Computed values

Task: estimate the r2SCAN meta-GGA result for AlCrRhO6 [P42nm, #102].
Answer: plasma energy ħω_p 1.63 eV, root-mean-square Fermi velocity 1.93 ×10⁵ m/s, λ × ρ0 37.1 ×10⁻¹⁶ Ω m², ħω_p,min 1.40 eV, ħω_p (max) 2.02 eV and ρλ product along the best axis 24.6 ×10⁻¹⁶ Ω m²

Task: estimate the r2SCAN meta-GGA result for Sc4BS3 [I4/mmm].
Answer: computed bandgap 0.0 eV

Q: What does r2SCAN+rVV10 give for HfCl2 [R3m, #160]?
A: The interlayer slip barrier per unit area is 1.06 meV Å⁻².

Task: estimate the r2SCAN+U result for Cu2NiSiO5 [C2/m, #12] (at a temperature of 600 K).
Answer: lattice thermal conductivity along the a axis within a single 100 nm grain 2.2 W/(m·K), intragrain lattice thermal conductivity along b for a grain size of 100 nm 1.8 W/(m·K) and grain-interior phonon thermal conductivity parallel to c at 100 nm grain size 2.9 W/(m·K)

Task: estimate the r2SCAN with HSE06 band edges result for Si(Al) in Al2GeSe [I-42d, #122] (defect formation energy minimized over growth conditions) (remark: further charges may be stable).
Answer: E_f(q = +1, EF = E_VBM) 0.41 eV and E_f(q = -1, EF = E_VBM) 3.76 eV

Task: estimate the r2SCAN meta-GGA result for La4MgFe [F-43m, #216].
Answer: ΔEf 0.0 eV per atom

Task: estimate the r2SCAN meta-GGA result for Ni2TeO6 [P42/mnm, #136].
Answer: average spin moment ms per Ni site including the moments it induces 1 μ_B

Q: What does DFT (PBEsol) give for a (10-10)-oriented ZrCoGa surface [P-62m, #189] (7.9 Å thin film)?
A: The surface energy per unit area is 2.1 J/m2.

Q: What does r2SCAN meta-GGA give for K2MgV2O7 [P42/mnm]?
A: The m*_DOS (electrons) is 20 mₑ, the Nc at 300 K is 2.3e+21 cm^-3, the gap to the next-higher conduction band is 0.00 eV, the hole eff. mass is 6.0 mₑ, the m*_DOS,h is 5.8 mₑ and the effective density of states in the valence band at 300 K is 3.5e+20 cm^-3.

Task: estimate the r2SCAN meta-GGA result for ZnSO4 [I-4].
Answer: shortest S–O distance 1.48 Å and shortest Zn–O distance 1.94 Å

Q: What does r2SCAN+rVV10 give for C8H3ClN3OS4 [Pna21]?
A: The density of states at the Fermi level is 0.14 per eV per atom.

Q: What does r2SCAN+U give for Mn3Cr3Sn2O16 [Cm, #8]?
A: The computed smallest direct gap is 0.51 eV and the computed Eg (with SOC) is 0.51 eV.